DFT results

| compound | space group | method | wire-grid PER at 248 nm [dB] | wire-grid transmittance T at λ = 248 nm [%] |
|---|---|---|---|---|
| SrPd3P2 | C2/m | Meep, on r2SCAN | 23.3 | 45 |